Calculated properties

K2AgAu in Pmma | r2SCAN+rVV10 | formation energy: -0.1 eV/atom